First-principles data

GGA-PBE run on Fe6Co [C2/m, monoclinic] finished: cell volume = 161.0 Å³, number of atoms in the cell = 14
DFT-LDA run on Cs2AgYF6 [Fm-3m, cubic] finished: cell volume = 722.5 Å³, number of formula units Z = 4